Calculated properties

r2SCAN gives Sc2TiPt2In3 (Amm2) a 450 nm reflectance of 55 %, a 550 nm reflectance of 58 %, a 633 nm reflectance of 60 % and a 650 nm reflectance of 61 %.